Q: What does r2SCAN+rVV10 give for AmKRb2Cl6 (space group #166)?
A: The energy above the convex hull is 83 meV atom⁻¹, the cohesive energy is 3.62 eV atom⁻¹, the ρ is 3.07 g/cm^3 and the DFT+SOC formation energy is -2.323 eV atom⁻¹.

Q: What does r2SCAN+U give for Na5CoO5C (space group #3)?
A: The energy above the convex hull is 37 meV atom⁻¹ and the ρ is 2.46 g/cm^3.

Q: What does r2SCAN+rVV10 give for Tl2Cd(TeO3)2 (space group C2/m)?
A: The energy above the convex hull is 85 meV atom⁻¹, the cohesive energy is 3.62 eV atom⁻¹, the ρ is 7.34 g/cm^3 and the DFT+SOC formation energy is -1.018 eV atom⁻¹.

Task: estimate the r2SCAN meta-GGA result for SrGeF (space group #166).
Answer: energy above the convex hull 32 meV atom⁻¹, cohesive energy 4.56 eV atom⁻¹ and ρ 4.76 g/cm^3